{"compound": "MgAuF6", "space_group": "C2/c", "method": "hybrid DFT (HSE06)", "computed band gap [eV]": 2.47}
{"compound": "Sr2SO", "space_group": "#51", "method": "WC", "computed band gap [eV]": 1.16}